Simulation summary

Compound, Symmetry, experiment, Method, Result
CaY2Se4, I-42d, CaY2Se4 (Yb3Se4 type): density = 4.47 g/cm³ (X-ray), DFT (r2SCAN), mass per unit volume 5.26 g/cm^3; energy above the lowest-energy combination of other phases 60 meV atom⁻¹; E_coh per atom 5.09 eV per atom
lead(II) hydride, "P4₂/mnm, #136", -, DFT (PBEsol), frequency of the lowest Γ-point optical mode (negative values denote imaginary frequencies) -447.2 cm⁻¹
AgCuAl2, R3m, -, DFT (PBEsol), V/N 15.0 A^3/atom
KNaGeF₆, "P312, #149", -, DFT (r2SCAN), magnetic moment per atom 0.00 μ_B/atom
"Si: silicon with 3 Si and 1 H added, in charge state +1, structure b144ad", -, -, PBEsol, E_rel (start = 0) 0.02 eV
wurtzite-stannite CZGeS, "Pmn2₁, #31", -, r2SCAN+rVV10, heat of formation -0.56 eV per atom
LaRhSiH, "P4/nmm, #129", -, DFT (r2SCAN), magnetic moment per atom 0.00 μ_B/atom
Zn₂Pt₃O₈, "P-1, #2", -, DFT (r2SCAN), calculated VBM–CBM gap 1.69 eV